DFT results

When VHfS4 [I-4] (spins alternating (001) planes) is calculated with MS-B86bl (remark: doubtful: it includes the strain energy of another functional's geometry), the total energy referenced to the ferromagnetically initialised calculation is 28.29 meV per V atom.